With the RPA on formation and cohesion (on r²SCAN's orbitals), we obtain for CaGe2 (P-3m1) a cohesive energy in the random-phase approximation of 3.55 eV/atom and a formation energy E_f at the RPA level of -0.458 eV/atom.

Calculations on Sc(Zn) in tetragonal ZnF₂ with r²SCAN with HSE06 band edges (remark: further charges may be stable) yield a zero-phonon line for hole capture in charge state 0 of 5.29 eV, a relaxation energy for hole capture in charge state 0 of 1.54 eV, an average phonon energy for hole capture in charge state 0 of 54 meV, a lower limit of the Huang-Rhys parameter for hole capture at q = 0 of 28.7, a classical nonradiative hole-trapping barrier (defect charge 0 before capture) of 2.29 eV and a luminescence band maximum for radiative capture of a hole by the defect with charge 0 of 3.75 eV.